LaIr<sub>3</sub> (R-3m, No. 166) | RPBE | conventional cell volume (hexagonal axes) 688.7 Å³ | number of atoms in the cell 36
half-Heusler HoNiSb | MACE-MPA-0 (machine-learned potential) | conventional cell volume (Z = 4) 256.1 Å³ | volume per atom 21.34 Å³
PrNiPbH2 (P63/mmc) | r²SCAN | conventional cell volume 149.2 Å³ | number of atoms in the cell 10
Cu<sub>4</sub>Co<sub>6</sub>SO<sub>12</sub> (Fmm2, No. 42) | PBE+U | conventional cell volume 1270 Å³ | number of formula units Z 4 | volume per atom 13.80 Å³
KScRu<sub>2</sub>O<sub>6</sub> (I-42m, No. 121) | GGA-PBEsol | conventional cell volume 223.6 Å³ | number of atoms in the cell 20 | volume per atom 11.18 Å³
brookite titanium(IV) oxide | Buckingham (force field) | conventional cell volume (Z = 8) 253.6 Å³
ErV<sub>2</sub>Al<sub>20</sub> (Fd-3m, No. 227) | r²SCAN | conventional cell volume 2972 Å³ | number of atoms in the cell 184
HfTaC<sub>2</sub> (P4/mmm, No. 123) | r²SCAN | conventional cell volume 46.86 Å³ | number of atoms in the cell 4